Calculated properties

| formula | symmetry | functional | result |
|---|---|---|---|
| TaRuN$_2$ | P3m1 | PET-MAD-S 1.6 (machine-learned potential) | cell volume (Z = 1) 49.88 Å³ |
| ScGa$_2$Al$_3$N$_6$ | P3m1 | MACE-MPA-0 (machine-learned potential) | cell volume 139.8 Å³; number of formula units Z 1; volume per atom 11.65 Å³ |
| ordered Cs$_{0.4}$Rb$_{0.6}$Cl | C2/m | r2SCAN+rVV10 | cell volume (20 atoms) 757.6 Å³; volume per atom 37.88 Å³ |
| β-pyrochlore CsOs$_2$O$_6$ | - | SevenNet-0 (machine-learned potential) | cell volume (72 atoms) 1087 Å³ |
| MnCr$_3$V$_3$O$_7$(OH)$_7$ | P1 | r2SCAN+U+rVV10 | cell volume 251.7 Å³; number of atoms in the cell 28 |
| TlCa2BiO6 | R3 | r²SCAN | cell volume (hexagonal axes, 30 atoms) 432.3 Å³ |
| BaSnTeO$_6$ | P312 | r²SCAN | cell volume 143.3 Å³; number of atoms in the cell 9; volume per atom 15.92 Å³ |
| ferroelectric LiTaO3 | R3c | PET-OMat-S (machine-learned potential) | cell volume (hexagonal axes, 30 atoms) 324.7 Å³ |
| GeSiO4 | C2 | PET-MAD-S 1.6 (machine-learned potential) | cell volume (24 atoms) 370.2 Å³; volume per atom 15.42 Å³ |
| Al3 Ga1 In1 N5 | R3m, #160 | r2SCAN+rVV10 | cell volume (hexagonal axes) 346.0 Å³; number of formula units Z 3 |
| Rb$_2$CrTiS$_4$ | Fddd | r2SCAN+rVV10 | cell volume 1796 Å³; number of atoms in the cell 64; volume per atom 28.07 Å³ |
| HfRh$_2$Ga | Immm | PET-MAD-S 1.6 (machine-learned potential) | cell volume (Z = 2) 123.2 Å³ |
| Ac3CmSb4 | I4/mmm | r²SCAN | cell volume (16 atoms) 601.8 Å³ |
| NaLiGeWN$_4$ | I-4 | r²SCAN | cell volume (16 atoms) 203.7 Å³ |
| ordered Mg$_{0.5}$Zn$_{0.5}$O | P-4m2 | PET-OMat-S (machine-learned potential) | cell volume (8 atoms) 98.60 Å³ |
| Nb | Im-3m | PET-OMat-S (machine-learned potential) | cell volume (2 atoms) 36.58 Å³ |
| LiCuS | Cmcm | vdW-DF-cx | cell volume 181.2 Å³; number of atoms in the cell 12; volume per atom 15.10 Å³ |
| KNa$_3$Ga$_4$Te$_6$ | C2/m | r2SCAN+rVV10 | cell volume 855.4 Å³; number of formula units Z 2 |
| SnPtS$_4$ | P3m1 | MACE-MPA-0+D3(BJ) (machine-learned potential) | cell volume 123.7 Å³; number of formula units Z 1 |
| CdHg4Se5 | I-4m2 | PW91 | cell volume 612.8 Å³; number of formula units Z 2 |
| CsK$_2$Fe$_3$(P$_2$O$_7$)$_2$Cl | P-1 | r2SCAN+U | cell volume 374.0 Å³; number of formula units Z 1; volume per atom 14.96 Å³ |
| In4AlGa5As8Bi2 | C2 | r²SCAN | cell volume (40 atoms) 1072 Å³ |
| BeCdSi$_2$P$_4$ | I-4 | r²SCAN | cell volume (Z = 2) 302.4 Å³ |
| Pb$_2$ScBiO$_6$ | Fm-3m | GGA-PBEsol | cell volume 562.7 Å³; number of formula units Z 4 |